Q: What does r²SCAN give for Ge$_5$La (space group Immm)?
A: The net moment is 0.00 μB per atom.